First-principles data

DFT-HSE06 gives SrZnSn₂O₆ in P3̄1m a total magnetic moment per formula unit of 0.00 μB.
HSEsol predicts that MnOF in P4₁2₁2 (remark: not the ground state) has a total magnetic moment per formula unit of 4.00 μB.
DFT-PBEsol gives CoNi2Cu3 in P3m1 (remark: another spin order may be lower) a total magnetic moment per formula unit of 2.25 μB.
DFT-r2SCAN predicts that MnOs in Pmma has a total magnetic moment per formula unit of 0.00 μB.
DFT-PBEsol predicts that Sr₂TiRuO₆ in P4/mmm (remark: doubtful; other calculations of this phase find no net moment) has a total magnetic moment per formula unit of 0.51 μB.
DFT-r2SCAN predicts that La16Al13 in P-62m (remark: the magnetic order is undecided) has a total magnetic moment per formula unit of 0.43 μB.
r2SCAN+rVV10 predicts that VAu₃ in Pm3̄m has a total magnetic moment per formula unit of 0.00 μB.
r2SCAN+rVV10 predicts that RbTlTe in P2₁/m has a total magnetic moment per formula unit of 0.00 μB.
RPBE predicts that Co₃SeSn₂Te in R3m (remark: another spin order may be lower) has a total magnetic moment per formula unit of 0.70 μB.
r2SCAN+rVV10 predicts that Zn₂(NH₂)F₃ in P2₁/m has a total magnetic moment per formula unit of 0.00 μB.
WC gives IrCoIn₂ in P4/mmm (remark: another spin order may be lower) a total magnetic moment per formula unit of 0.56 μB.
DFT-r2SCAN gives PtPdMn₂ in P4mm (remark: not the ground state) a total magnetic moment per formula unit of 7.88 μB.
optB86b-vdW gives GGG (Gd₃Ga₅O₁₂) in Ia3̄d (remark: in its own antiferromagnetic order) a total magnetic moment per formula unit of 0.00 μB.
DFT-r2SCAN predicts that Mo₂₄AgSi₇ in Im3̄ has a total magnetic moment per formula unit of 0.00 μB.
DFT-HSE06 gives CaMg₂₈FeCr₂O₃₂ in Fmmm a total magnetic moment per formula unit of 4.00 μB.
rVV10 gives Re₃S₃SeTe₂ in Cm (remark: another spin order may be lower) a total magnetic moment per formula unit of 0.99 μB.
DFT-r2SCAN predicts that Tl2NiSnTe4 in I-42m has a total magnetic moment per formula unit of 0.00 μB.
DFT-r2SCAN gives HfTi₄Bi₄ in I4/m a total magnetic moment per formula unit of 4.60 μB.
r2SCAN+U gives Ca₄MgFe₃O₈ in P4̄ a total magnetic moment per formula unit of 4.0 μB.
DFT-PBEsol gives VFe₂Pd₆ in Fmmm (remark: doubtful) a total magnetic moment per formula unit of 5.42 μB.
DFT-PBEsol predicts that MnGa₄ in Im3̄m has a total magnetic moment per formula unit of 0.00 μB.
r2SCANh gives nickelic oxide (Ni₂O₃) in R3̄ a total magnetic moment per formula unit of 0.00 μB.
r2SCAN+rVV10 predicts that Rh₂NiAg₃ in C2/m (remark: another spin order may be lower) has a total magnetic moment per formula unit of 2.22 μB.
DFT-r2SCAN gives CsSb₃O₈ in P3̄m1 a total magnetic moment per formula unit of 0.00 μB.